Within DFT (r2SCAN), Cr3Mo4 (I4/mmm, No. 139) is found to have a unit cell volume of 201.9 Å³ and a number of formula units Z of 2.
HgPb3SSe3 (Cm, No. 8) was studied in HISS, where its unit cell volume (16 atoms) equals 465.8 Å³ and its volume per atom equals 29.12 Å³.
Bi2Hf (Pnnm, No. 58) was studied in r²SCAN+rVV10, where its unit cell volume (Z = 8) equals 634.8 Å³.
Within r²SCAN+rVV10, Bi2O7W (P2, No. 3) is found to have a unit cell volume of 1154 Å³ and a number of atoms in the cell of 80.
Within DFT (r2SCAN), AlAs2Ga2N (Pm, No. 6) is found to have a unit cell volume (12 atoms) of 218.3 Å³.
As3Be2PSn2 (C2, No. 5) was studied in PET-OMAD-S (machine-learned potential), where its unit cell volume equals 340.5 Å³, its number of formula units Z equals 2 and its volume per atom equals 21.28 Å³.
α-wolfram was studied in DFT (PBE), where its unit cell volume equals 32.24 Å³ and its number of atoms in the cell equals 2.
AgBaS3Y (C2/m, No. 12) was studied in r²SCAN+rVV10, where its unit cell volume equals 585.8 Å³ and its number of formula units Z equals 4.
Within PBE+U, K6O7V2 (P2_1/c, No. 14) is found to have a unit cell volume (Z = 2) of 585.6 Å³.
caesium triborate (P2_12_12_1, No. 19) was studied in revPBE+D3, where its unit cell volume equals 504.0 Å³, its number of atoms in the cell equals 36 and its volume per atom equals 14.00 Å³.
Within DFT (r2SCAN), GeO8Si3 (Immm, No. 71) is found to have a unit cell volume of 195.9 Å³ and a number of formula units Z of 2.
Within r²SCAN+rVV10, cubic sodium tetraselenoantimonate (I-43m, No. 217) is found to have a unit cell volume (Z = 2) of 409.3 Å³ and a volume per atom of 25.58 Å³.
Within r²SCAN+rVV10, Zn3Sb2As4 (P21/c) is found to have a unit cell volume (Z = 8) of 1828 Å³.
Li2AgAsS4 (I-42m) was studied in PBEsol+D3(BJ), where its unit cell volume (16 atoms) equals 313.5 Å³.
C13H9BrN2O2Se (P2_1/c, No. 14) was studied in rVV10, where its unit cell volume (Z = 4) equals 1212 Å³.
AlC2Pa2 (I4/mmm, No. 139) was studied in DFT (r2SCAN), where its unit cell volume equals 164.4 Å³, its number of atoms in the cell equals 10 and its volume per atom equals 16.44 Å³.